Simulation summary

[r2SCAN+rVV10 and r2SCAN] BaAg2SnSeS3 [No. 1] (remark: signs depend on the cell's orientation): piezoelectric strain coefficient (d21) = -1.8 pC/N, piezoelectric strain coefficient (d22) = 4.9 pC/N, piezoelectric strain coefficient (d23) = -2.0 pC/N, piezoelectric strain coefficient (d24) = 2.2 pC/N, piezoelectric strain coefficient (d25) = 2.3 pC/N, piezoelectric strain coefficient (d26) = -3.4 pC/N
[r2SCAN+rVV10 and r2SCAN] MgCdSe2 [No. 8] (remark: signs depend on the cell's orientation): piezoelectric strain coefficient (d31) = -7.1 pC/N, piezoelectric strain coefficient (d32) = 2.3 pC/N, piezoelectric strain coefficient (d33) = 4.9 pC/N, piezoelectric strain coefficient (d35) = 1.5 pC/N
[r²SCAN] monoclinic Cu2GeS3 [Cc] (remark: signs depend on the cell's orientation): piezoelectric strain coefficient (d31) = 0.3 pC/N, piezoelectric strain coefficient (d32) = -0.8 pC/N, piezoelectric strain coefficient (d33) = 1.8 pC/N, piezoelectric strain coefficient (d35) = -1.2 pC/N
[r2SCAN and HSE06] BaCrSeO6 [No. 5] (remark: signs depend on the cell's orientation): piezoelectric strain coefficient (d34) = 3.9 pC/N, piezoelectric strain coefficient (d36) = 3.3 pC/N